Simulation summary

TaWIr6 (space group P-6m2) / MACE-MPA-0 (machine-learned potential) / formation energy: -0.48 eV per atom
Ni12Sn3Te (space group P4/mmm) / r2SCAN / formation energy: -0.07 eV per atom
B6Ca (space group Pm-3m) / MS2 / formation energy: -0.42 eV per atom; vs expt.: formation enthalpy -28.6 kcal/mol (298 K)
Pb(O2)Br2 (space group C2/m) / r2SCAN+rVV10 / formation energy: -0.62 eV per atom
Mn2Ni3RhSc2 (space group Fmmm) / HSE06 (remark: doubtful: the cell isn't fully relaxed) / formation energy: -0.60 eV per atom
AlWZr (space group R-3m) / r2SCAN / formation energy: -0.31 eV per atom
SnPbSSe (space group P2/m) / LAK (remark: doubtful: it includes the strain energy of another functional's geometry) / formation energy: -0.49 eV per atom
Pb4ZnS5 (space group R-3m) / PET-MAD-S 1.6 (machine-learned potential) / formation energy: -0.66 eV per atom
C2H6Zn (space group P21/c) / r2SCAN-L (remark: doubtful: it includes the strain energy of another functional's geometry) / formation energy: -0.12 eV per atom
IrPtTe4 (space group P2/m) / r2SCAN+rVV10 / formation energy: -0.40 eV per atom
IrNi5Te12 (space group C2/m) / r2SCAN+rVV10 / formation energy: -0.25 eV per atom
Hf3OZn (space group Cmcm) / r2SCAN+rVV10 (remark: doubtful: it includes the strain energy of another functional's geometry) / formation energy: -1.26 eV per atom